Simulation summary

compound  symmetry  case  method  mean lattice thermal conductivity at 300 K by the Boltzmann equation in HSE06, with one element's mass changed [W/(m K)]  lattice thermal conductivity in its best direction at 300 K by the Boltzmann equation in HSE06, with one element's mass changed [W/(m K)]  lattice thermal conductivity in its worst direction at 300 K by the Boltzmann equation in HSE06, with one element's mass changed [W/(m K)]  ratio of the best direction's lattice thermal conductivity to the worst's at 300 K by the Boltzmann equation in HSE06, with one element's mass changed  mean lattice thermal conductivity with one isotope of each element at 300 K by the Boltzmann equation in HSE06, with one element's mass changed [W/(m K)]  mean width of the phonons, as a share of their frequency, at 300 K by the Boltzmann equation in HSE06, with one element's mass changed [%]
O6Sr4Zr  R-3c, No. 167  temperature: 300, mass of: Zr, mass: 43.0  Boltzmann equation in the hybrid HSE06, with Zr's mass set to 43  2.61  3.66  2.08  1.76  2.61  3.12